Computed values

compound	symmetry	case	theory	result
tetragonal TaMoRh₂	No. 123	m/n superlattice, m = 1, n = 1	r²SCAN	density of states within about 0.4 eV of the Fermi level 0.679 states/eV per atom
cubic Mo₂PtNiSi₂	No. 216	-	optPBE-vdW	density of states within about 0.4 eV of the Fermi level 1.039 states/eV per atom; spin polarisation near the Fermi level 9.53 %; largest spin moment on one atom 0.874 μB
In2SnGeGa2Te6	Amm2	-	BEEF-vdW	density of states within about 0.4 eV of the Fermi level 0.453 states/eV per atom; energy of mixing from InGeGaTe3 and InSnGaTe3 in the I4mm structure 3.692 meV/atom
tetragonal Ir₄Co₃Ni₃	No. 123	m/n superlattice, m = 1, n = 1	MGGAC	density of states within about 0.4 eV of the Fermi level 1.010 states/eV per atom; spin polarisation near the Fermi level -29.25 %; largest spin moment on one atom 2.123 μB
orthorhombic Ta₂Mo₂CoIrRh₂	No. 47	m/n superlattice, m = 2, n = 2	GGA-PBEsol	density of states within about 0.4 eV of the Fermi level 0.848 states/eV per atom
Pt3B	P6322	C substituting for B, 1 in 6	HSE	density of states within about 0.4 eV of the Fermi level 0.273 states/eV per atom
YCuMnTe3	Cmcm	-	DFT-LDA	density of states within about 0.4 eV of the Fermi level 0.237 states/eV per atom; spin polarisation near the Fermi level 7.91 %; largest spin moment on one atom 4.467 μB
orthorhombic RhPdZnIn	No. 35	-	GGA-PBEsol	density of states within about 0.4 eV of the Fermi level 0.316 states/eV per atom; highest zone-centre vibration of the computed cell 215.9 cm⁻¹